According to GGA-PBEsol, CoNiCu (No. 156) has a volume of the unit cell (3 atoms) of 32.03 Å³.
At the HSE06 hybrid DFT level, Hf₃Zr₂NbN₆ (No. 156) shows a cell volume V of 137.6 Å³ and a number of atoms in the cell of 12.
At the HSEsol level, ZnAlAsS (No. 160) shows a volume of the conventional unit cell (hexagonal axes, 12 atoms) of 251.3 Å³.
According to r2SCAN meta-GGA, In₃La (No. 221) has a cell volume V (4 atoms) of 108.4 Å³ and a volume per atom of 27.10 Å³.
According to r2SCAN meta-GGA, HfNF (No. 14) has a unit cell volume of 148.1 Å³, a number of atoms in the cell of 12 and a volume per atom of 12.34 Å³.
At the r2SCAN meta-GGA level, TiTa2SnH2 (Pmmm) shows a unit cell volume of 155.8 Å³ and a number of atoms in the cell of 12.
At the GFN1-xTB (tight binding) level, ordered PbTe₀.₅Se₀.₅ (No. 123) shows a cell volume V of 112.9 Å³ and a number of atoms in the cell of 4.
At the r2SCAN meta-GGA level, AlAsO4 (I-4) shows a volume of the unit cell (12 atoms) of 196.6 Å³ and a volume per atom of 16.38 Å³.
According to HSE06 hybrid DFT, Sc3TlIn2Te6 (C2/m) has a unit cell volume (Z = 2) of 751.4 Å³.
At the r2SCAN+rVV10 level, Rb₃Mg₃CH₃Br₈ (No. 40) shows a cell volume V (72 atoms) of 1768 Å³.
According to GGA-PBEsol, B₂NP (No. 166) has a unit cell volume (hexagonal axes, Z = 3) of 91.30 Å³ and a volume per atom of 7.608 Å³.
At the r2SCAN meta-GGA level, BaYPd₃ (No. 71) shows a unit-cell volume (Z = 4) of 482.6 Å³.
At the PET-OMat-S (machine-learned potential) level, In3Al2P3Sb2 (Imm2) shows a cell volume (20 atoms) of 552.8 Å³.
At the GGA-PBEsol level, Ba₃Zr₃In₂C₂ (No. 115) shows a volume of the conventional unit cell of 246.9 Å³, a number of formula units Z of 1 and a volume per atom of 24.69 Å³.
At the r2SCAN meta-GGA level, CeTbSe3 (Fddd) shows a cell volume (80 atoms) of 2506 Å³ and a volume per atom of 31.32 Å³.
According to r2SCAN meta-GGA, Pd (Fm-3m) has a volume of the conventional unit cell of 59.83 Å³ and a number of atoms in the cell of 4.
According to r2SCAN meta-GGA, CuF (P63mc) has a unit-cell volume (Z = 2) of 45.35 Å³ and a volume per atom of 11.34 Å³.
At the GGA-PBEsol level, TaNb₃N₄ (No. 44) shows a unit cell volume of 170.2 Å³, a number of formula units Z of 2 and a volume per atom of 10.64 Å³.
At the r2SCAN meta-GGA level, RbKSn2 (Cc) shows a conventional cell volume of 1348 Å³ and a number of formula units Z of 8.
According to r2SCAN meta-GGA, Ti₃NbO₈ (No. 10) has a unit cell volume (12 atoms) of 129.1 Å³.
At the r2SCAN meta-GGA level, Sc₄CSe₂S (No. 119) shows a conventional cell volume (Z = 2) of 288.1 Å³ and a volume per atom of 18.01 Å³.
According to PBE+D3(BJ), Ca₃SiGe₅ (No. 146) has a unit cell volume (hexagonal axes) of 614.2 Å³ and a number of formula units Z of 3.
At the r2SCAN+rVV10 level, LaBiO₃ (No. 62) shows a unit cell volume of 326.6 Å³, a number of formula units Z of 4 and a volume per atom of 16.33 Å³.
At the GGA-PBEsol level, TiCrC₂ (No. 166) shows a unit-cell volume (hexagonal axes) of 107.2 Å³, a number of formula units Z of 3 and a volume per atom of 8.931 Å³.
According to SevenNet-l3i5+D3(BJ) (machine-learned potential), In₂Se₂S₃ (No. 12) has a volume of the conventional unit cell of 352.1 Å³ and a number of atoms in the cell of 14.
At the GGA-PBEsol level, tin monosulfide (No. 87) shows a cell volume (Z = 8) of 458.0 Å³.
According to MACE-MPA-0 (machine-learned potential), Li₂Pd₃Zn (No. 123) has a cell volume of 83.20 Å³, a number of atoms in the cell of 6 and a volume per atom of 13.87 Å³.
According to r2SCAN+rVV10, KBiHfS₄ (No. 51) has a volume of the unit cell (14 atoms) of 397.7 Å³.
At the GGA-PBEsol level, wurtzite gallium phosphide (No. 186) shows a volume of the conventional unit cell of 80.39 Å³ and a number of atoms in the cell of 4.
According to r2SCAN meta-GGA, Co₉Ga₈Sn₂ (No. 123) has a unit-cell volume (Z = 1) of 243.2 Å³ and a volume per atom of 12.80 Å³.
At the SevenNet-l3i5 (machine-learned potential) level, WC-type vanadium nitride (No. 187) shows a cell volume V (2 atoms) of 17.26 Å³.
At the PET-OMat-S (machine-learned potential) level, Ca2Pd2GaSn3 (Cm) shows a unit-cell volume of 363.0 Å³ and a number of formula units Z of 2.